r2SCAN predicts that MoCoNi (space group Imm2, #44) has a Weiss constant θ of -358 K.

r2SCAN+rVV10 gives Pnma Ni2Si(001) on R-3m PtCoO2(0001) a work of separation (WoS) of 5.68 J/m2, a smallest cross-interface atomic separation of 2.28 Å and an interfacial contact potential of -0.27 eV.

PBEsol gives Mg3MnFe2Pt6 (space group Cmmm) (remark: not the ground state; doubtful: it relaxed to a cell whose proportions differ from the given one's by over 8%) a net spin moment of 0.90 μ_B/atom.

GW (G₀W₀@r2SCAN) gives barium orthosilicate (Ba₂SiO₄) (space group P2₁/m, #11) a computed bandgap energy of 7.08 eV.

r2SCAN predicts that SrCaSi (space group P4/nmm) has an incompressibility of 34 GPa.

WC gives BaSrSb₂O₄Cl₂ (space group Amm2, #38) a computed bandgap energy of 2.93 eV.

r2SCAN gives rock-salt lutetium monoselenide (remark: metallic, and in good metals electrons carry most of the heat) a ratio of bulk to shear moduli (K/G) of 2.89, a longitudinal wave velocity of 3.77 km s⁻¹, a shear wave velocity of 1.84 km s⁻¹, an average elastic wave velocity vm of 2.06 km s⁻¹, a Debye temperature of 219 K and a κph,min of 0.53 W/mK.

r2SCAN predicts that Y₂NS (space group P6₃/mmc, #194) has a Vzz at the Y nucleus of -0.40 ×10²¹ V/m², an Y quadrupolar asymmetry parameter ηQ of 0.00, a Vzz at the N nucleus of 0.25 ×10²¹ V/m², a N quadrupolar asymmetry parameter ηQ of 0.00, an absolute value of eQV_zz/h at the nitrogen nucleus of 0.126 MHz and a max. NQR freq. (N) of 0.095 MHz.

r2SCAN+rVV10 gives Ba₈Te₄Se₃S (space group R-3m, #166) an average Ba Bader charge of 1.43 e, an average Te Bader charge of -1.40 e, an average Se Bader charge of -1.45 e and an average S Bader charge of -1.49 e.

r2SCAN+rVV10 predicts that Ca6P3N (space group R-3) has a root-mean-square displacement of Ca along one axis at 0 K of 0.053 Å, a root-mean-square displacement of P along one axis at 0 K of 0.055 Å and a root-mean-square displacement of N along one axis at 0 K of 0.063 Å.

r2SCAN with HSE06 band edges gives a Co₂Si contact to AlSb(001) (remark: this method failed a lab check: a barrier's change between two contacts on one III–V crystal; this method failed a lab check: a barrier's change between two nitrides or other such compounds on Si or Ge) a φBn of 0.877 eV and a φBp of 0.694 eV.

r2SCAN gives Pd₈SnGe₂ (space group Immm, #71) a DOS at EF with SOC of 0.28 per eV per atom.